When CrMnAlC [P-3m1] is calculated with r2SCAN + spin-orbit coupling, the orbital magnetic moment of chromium with spins along c is 0.002 μ_B and the orbital moment of Cr for a-axis magnetisation is 0.001 μ_B.
We ran r2SCAN on Mg2Au4Ga [C2/m] and found that its R at λ = 450 nm is 72 %, its R at λ = 550 nm is 73 %, its R at λ = 633 nm is 70 % and its R at λ = 650 nm is 70 %.
When TaO2 [Fmm2] is calculated with r2SCAN+D3(BJ), the D(E) averaged from about 0.2 eV below to about 0.2 eV above E_F is 0.543 states/eV per atom and the mean carrier speed at the Fermi energy is 2.423 10⁵ m/s.
We ran strained cells' stresses (r2SCAN+rVV10) on CdI2-type SiS2 (temperature: 600, carriers: holes, doping: 19) and found that its longitudinal modulus C_L as entered in AMSET is 89 GPa.
We ran r2SCAN on the BaLaCuO3 (0 1 0) surface [Cmcm] (top layer Ba, then CuO2) and found that its energy of occupied surface states above the valence band maximum is 0.21 eV and its average surface stress (f_xx + f_yy)/2 (positive in tension) is 0.4 N/m.
When BaMn2FeSi2O9 [C2] is calculated with r2SCAN+U, the K/μ is 2.40, the longitudinal elastic wave velocity (v_l) is 6.27 km s⁻¹, the shear sound velocity is 3.25 km s⁻¹, the Debye velocity is 3.63 km s⁻¹, the Debye temperature (Θ_D) is 465 K and the minimum phonon thermal conductivity is 1.3 W/m·K.
When BaMn2Fe4O11 [Cc] is calculated with r2SCAN+U, the atomic volume is 10.9 A^3/atom.
We ran r2SCAN on Sc2Mg3Ru [P4/mmm] and found that its spectral extent of optical hyperbolicity is 0.00 eV and its mean ε2 over 800–2500 nm (interband only, no Drude term) is 40.
We ran r2SCAN+D3(BJ) on C6H7NTe3 [P2_1/m] (remark: doubtful: the gap is so narrow that the bands may be inverted) and found that its orientationally averaged effective hole mass (harmonic average) is 0.553 m_e.
We ran r2SCAN on Ac2TcO5 [I4/m] and found that its DOS effective mass m_d* of the conduction band is 6.7 m_e, its effective density of states in the conduction band at 300 K is 4.4e+20 cm^-3, its ΔE to next CB is 0.41 eV, its effective hole mass is 4.7 m_e, its hole DOS effective mass is 14 m_e and its 300 K effective density of valence-band states N_V is 1.3e+21 cm^-3.
When C10H40Mn2N10S6Sn2 [P-1] is calculated with r2SCAN+rVV10, the E_f is -0.30 eV per atom.
When Ni3PtSi4 [P2_1/m] is calculated with r2SCAN, the density of states at the Fermi level with spin-orbit coupling is 0.27 per eV per atom and the cohesive energy E_c including the spin-orbit interaction is 5.20 eV per atom.